First-principles data

| crystal | symmetry | functional | energy offset between the first and second valence bands [eV] |
|---|---|---|---|
| Ba2ZnSbAs | P21/m | r²SCAN+rVV10 | 0.39 |
| Pb3SnTe4 | Pm-3m | r²SCAN+rVV10 | 0.65 |